Q: What does r2SCAN+rVV10 give for Fd-3m YNi₂(111) on a Fddd Ag₂SeO₄(001) substrate (remark: this method failed a lab check: work of separation)?
A: The work of interfacial separation is 4.62 J/m2.

Task: estimate the HSE06 + spin-orbit coupling result for conduction electrons in Rb₄Mg₃H₁₀ [Cmce, #64].
Answer: Seebeck coefficient α for a doping density of 1e+18/cm³ at room temperature -476 uV/K, Seebeck coefficient α for a doping density of 1e+19/cm³ at room temperature -282 uV/K and Seebeck coefficient α for a doping density of 1e+20/cm³ at room temperature -124 uV/K

Q: What does PBEsol give for ordered In₀.₂₅Al₀.₇₅P₀.₅Sb₀.₅ [Cm, #8] (biaxial ε_∥ = -1%, (001) plane)?
A: The lowest ω_opt(Γ) (< 0 if imaginary) is 46.65 1/cm.

Task: estimate the r2SCAN result for HfNi5P2 [Immm].
Answer: avg. Bader vol. (Hf) 13.4 Å³, avg. Bader vol. (Ni) 11.1 Å³ and avg. Bader vol. (P) 13.6 Å³

Q: What does r2SCAN give for Nd₃Si₂S₈I [C2/c, #15] (T/K = 600)?
A: The a-axis phonon thermal conductivity κ_ph is 0.56 W/m-K, the phonon thermal conductivity along b is 0.58 W/m-K and the phonon thermal conductivity parallel to c is 0.66 W/m-K.

Task: estimate the r2SCAN+U result for Mg₃₀CoNbO₃₂ [P4/mmm, #123].
Answer: E_hull 69 meV per atom and D_calc 3.83 g/cm³

Q: What does HSE06 give for Li₂SiTe₃ [Imm2, #44]?
A: The computed energy gap is 0.85 eV.

Q: What does r2SCAN+rVV10 give for BaGa₂Sb₂ [Pnma, #62]?
A: The conduction-band density-of-states effective mass is 0.71 m_e, the 300 K effective density of conduction-band states N_C is 1.5e+19 per cm³, the gap to the next-higher conduction band is 0.00 eV, the hole effective mass is 0.45 m_e, the hole DOS mass m_dh is 1.5 m_e and the VB effective density of states at room temperature is 4.4e+19 per cm³.